Computed values

r²SCANh gives Zn31CdO16Se16 (C2, no. 5) a volume of the conventional unit cell of 2111 Å³ and a number of atoms in the cell of 128. vdW-DF2 gives SrZrAg2 (P4/mmm) a unit-cell volume (4 atoms) of 104.6 Å³. GGA-PBEsol predicts that Co3RuSi8 (Cmmm) has a cell volume V (24 atoms) of 313.6 Å³. r²SCAN predicts that rhombohedral NaAsF6 (R-3, no. 148) has a unit cell volume (hexagonal axes) of 326.2 Å³, a number of atoms in the cell of 24 and a volume per atom of 13.59 Å³. r²SCAN+rVV10 gives cesium beryllium zirconium selenide (Cs2BeZrSe4) (Fddd, no. 70) a cell volume V of 2177 Å³ and a number of atoms in the cell of 64. revPBE+D3 gives Pd (Fm-3m) a unit-cell volume of 57.76 Å³, a number of atoms in the cell of 4 and a volume per atom of 14.44 Å³. r²SCAN gives sodium copper zirconium oxide (Na2Cu2ZrO4) (C2/m, no. 12) a unit cell volume of 232.8 Å³ and a number of formula units Z of 2. SevenNet-0 (machine-learned potential) predicts that magnesium titanium oxide (Mg6TiO8) (Fm-3m, no. 225) has a cell volume of 622.1 Å³, a number of atoms in the cell of 60 and a volume per atom of 10.37 Å³. GGA-PBEsol predicts that CdHgTe2 (R3m) has a unit cell volume (hexagonal axes) of 826.3 Å³, a number of formula units Z of 6 and a volume per atom of 34.43 Å³. r²SCAN predicts that Ca3Y3Pd4 (Amm2) has a cell volume V of 491.6 Å³ and a number of atoms in the cell of 20. r²SCAN+rVV10 gives the Rb-Ag-Au compound Rb3AgAu3 (Imm2, no. 44) a cell volume of 424.6 Å³ and a number of formula units Z of 2. GGA-PBEsol gives Cd3AsClI2 (Pm) a unit-cell volume (7 atoms) of 240.8 Å³.